Calculated properties

[r2SCAN+rVV10] Ba4AlAs4 (P42/nmc): 5p orbital population per Ba atom (occupied states) = 6.0, Ba 5p-band center vs. E_F (occupied states) = -12.93 eV, 3p orbital population per Al atom (occupied states) = 2.0, 4s orbital population per As atom (occupied states) = 1.7, As 4s-band center vs. E_F (occupied states) = -9.33 eV, 4p orbital population per As atom (occupied states) = 4.6
[HSEsol] DyAl (Pm-3m, cubic), (110) face, 5.0 Å film (remark: doubtful: the cells may be in different spin or electronic states, so their differences needn't come from the stated change): magnetic moment = 2.58 μ_B/atom
[MN15] NaCaLuH6 (P-6, hexagonal), +1.6% biaxial strain in the (11-20) plane: calculated band gap = 5.87 eV
[PET-MAD-S 1.6 (machine-learned potential)] TaNbSi2 (R-3m, rhombohedral): ΔE_f = -0.17 eV atom⁻¹
[r2SCAN] CeCoGa (C2/m), (20-1) surface, ending in Ce over Ga: specific surface energy = 1.26 J m⁻²
[OFR2] Au2CdSnTe4 (I-42m, tetragonal): cell volume per atom = 32.5 Å3/atom
[PBEsol] RbKAuAs (Ama2) (remark: without LO-TO splitting): maximum zone-center phonon frequency (no LO-TO splitting) = 212 cm-1
[PBEsol] NiAlCu2 (I-4m2, tetragonal): ΔE_f = -0.29 eV atom⁻¹
[r2SCAN] Zr3Se4 (Cmmm), (201) surface: work function φ = 3.68 eV
[r2SCAN+rVV10] Cs3Tl2NpCl9 (P-3m1, trigonal): ΔE_hull = 82 meV/atom, E_coh = 3.58 eV atom⁻¹, volumetric mass density = 3.98 g/cm3, SOC-corrected formation energy = -1.970 eV atom⁻¹
[r2SCAN] Ga4Al2Bi (C2/m, monoclinic): cell volume per atom = 19.8 Å3/atom
[Stillinger-Weber (force field)] Cd5S2Se3 (R3m, rhombohedral), +1% biaxial strain in the (0001) plane, other dimensions held: strain energy per atom = 2.277 meV/atom, mean in-plane stress (negative in compression) = 1.349 GPa
[r2SCAN+rVV10] Cs(NH3)OH (P2_1/c, monoclinic), (010) face, top layer H, then N, from the bulk band edges: conduction band minimum below the vacuum level = 0.08 eV
[HSE06+SOC] SrBe3O4 (P-62c, hexagonal), p-type conduction: maximum power factor divided by relaxation time at 300 K = 16 ×10¹⁰ W/(m K² s), maximum power factor divided by relaxation time at 600 K = 34 ×10¹⁰ W/(m K² s)
[mBEEF] TaCu (Pm-3m, cubic): D(E) averaged from about 0.2 eV below to about 0.2 eV above E_F = 0.427 states/eV per atom
[rVV10] Si2Te (Cmcm, orthorhombic), two-dimensional structure, 3 layers: cleavage energy E_cl = 0.44 J m⁻²
[r2SCAN] LaRhSn5 (P4/mmm): La 5d contribution to N(E_F) in states per eV per La atom = 0.52, La 4f contribution to N(E_F) in states per eV per La atom = 0.17, Rh 4d contribution to N(E_F) in states per eV per Rh atom = 0.65, Sn 5s contribution to N(E_F) in states per eV per Sn atom = 0.099, Sn 5p contribution to N(E_F) in states per eV per Sn atom = 0.37
[r2SCAN+rVV10 with HSE06 band edges] MoSeS (P-3m1), F on Se's site: ε(0/+) − E_v = 0.46 eV, E_c − ε(0/+) = 0.81 eV, ε(-/0) − E_v = 1.24 eV, E_c − ε(-/0) = 0.03 eV
[r2SCAN+rVV10] samarium tritelluride (Cmcm, orthorhombic): unscreened Drude plasma energy = 5.87 eV, minimum unscreened plasma energy over polarizations = 0.63 eV, lowest plasmon energy = 16.41 eV, plasmonic quality factor −ε_1/ε_2 at 633 nm = 0.94, solar absorptance α_s (opaque) = 43 %
[r2SCAN+rVV10] thorium nitride iodide (P4/nmm, tetragonal), at 300 K: lattice thermal conductivity κ_L = 8.8 W m-1 K-1, isotope-pure lattice thermal conductivity (LTC) = 8.8 W m-1 K-1, phonon thermal conductivity κ_ph in grains of size 100 nm = 6.1 W m-1 K-1, phonon thermal diffusivity = 6.3 mm²/s, ρc_v = 1.39 MJ/(m³ K), mode-heat-capacity-weighted average anharmonic linewidth as a percentage of frequency = 0.80
[PBEsol] Ir2NiO6 (P4_2/mnm, tetragonal), (001) face, 9.2 Å film: D(E) averaged from about 0.2 eV below to about 0.2 eV above E_F = 0.692 states/eV per atom, DOS spin polarization near E_F = 15.60 %, maximum local spin moment = 0.951 μ_B
[r2SCAN] Mn2CoIr (I-4m2, tetragonal): interband contribution to ε_2 at 0.5 eV = 34, interband contribution to ε_2 at 0.75 eV = 30, interband contribution to ε_2 at 1 eV = 36, interband contribution to ε_2 at 1.25 eV = 41, interband contribution to ε_2 at 1.5 eV = 40, interband contribution to ε_2 at 2 eV = 23
[r2SCAN] La2LuScO6 (P-6m2, hexagonal): lowest ω_opt(Γ) (< 0 if imaginary) = 83.74 cm-1, direction-averaged optical dielectric constant = 3.573, direction-averaged n(0) = 1.890, birefringence (n_e − n_o) = 0.248
[LAK] HfW2C3 (P-3m1, trigonal): ΔE_f = -0.18 eV atom⁻¹
[r2SCAN] Ba8PtP2 (C2/m, monoclinic): Drude plasma frequency = 0.81 eV, rms electron group velocity at E_F = 1.68 ×10⁵ m/s, bulk resistivity × electron mean free path = 137 ×10⁻¹⁶ Ω m², minimum unscreened plasma frequency = 0.68 eV, highest plasma frequency ω_p in any direction = 0.96 eV, electrical resistivity times electron mean free path (ρ·λ) for transport along the best axis = 112 ×10⁻¹⁶ Ω m²
[HSE06+SOC] CdIn4P4Se (R3m, rhombohedral), electron carriers: maximum power factor divided by relaxation time at 300 K = 1.2 ×10¹⁰ W/(m K² s), maximum power factor divided by relaxation time at 600 K = 3.2 ×10¹⁰ W/(m K² s), maximum power factor divided by relaxation time at 900 K = 5.7 ×10¹⁰ W/(m K² s)
[r2SCAN] Mg2In6Ga (C2/m, monoclinic): principal component of the electric field gradient at the magnesium site = -0.15 ×10²¹ V/m², EFG asymmetry parameter η at the Mg site = 0.07, Mg quadrupolar coupling constant C_Q (absolute value) = 0.736 MHz, max. NQR freq. (Mg) = 0.220 MHz, principal component of the electric field gradient at the gallium site = 3.47 ×10²¹ V/m², EFG asymmetry parameter η at the Ga site = 0.21
[r2SCAN] Ca3Pt2Sb3 (Cmcm): real relative permittivity (n² − k²) at 633 nm = 7.4, imaginary part of the dielectric constant at a wavelength of 633 nm = 16
[r2SCAN] Y3Cu2Al (P4/mmm, tetragonal): C11 = 113 GPa, C12 = 45.6 GPa, C13 = 54.3 GPa, C33 = 108 GPa, C44 = 42.2 GPa, C66 = 47.2 GPa
[r2SCAN+rVV10] Sr3BiP (Pnma, orthorhombic): Sr RMS displacement per axis at 0 K = 0.049 Å, Bi RMS displacement per axis at 0 K = 0.041 Å, P RMS displacement per axis at 0 K = 0.053 Å
[r2SCAN] VRhAl5 (P4/mmm, tetragonal): ρλ along the worst axis = 18.0 ×10⁻¹⁶ Ω m², degree of spin polarization of the current = -3 %
[derived from the RPA on the volume (on r2SCAN's orbitals)] CuReN2 (P6_3/mmc, hexagonal): theoretical density from the RPA equilibrium volume = 10.77 g/cm3